## CoO₆OsYb₂ [P1̄, triclinic], 189Os Mössbauer parameters
r2SCAN results
Os Mössbauer isomer shift with respect to the ¹⁸⁹Ir source: 0.08 mm/s

## Zr4Os2C [Fd-3m], 189Os Mössbauer spectrum
r2SCAN results
Os Mössbauer isomer shift with respect to the ¹⁸⁹Ir source: -1.36 mm/s